DFT results

crystal  space group  case  lab value  theory  calculated energy band gap [eV]
HfTi2C2N  I4mm, No. 107  -  -  r²SCAN+SOC  0.00
Hf3Ti2Zn3  Immm, No. 71  -  -  DFT-r2SCAN  0.00
ilmenite-type ZnTiO3  R-3  -  band gap 3.1 eV  mTASK  4.15
Bi2WO6  Pca2_1, No. 29  at the r²SCAN equilibrium geometry  -  HISS  3.85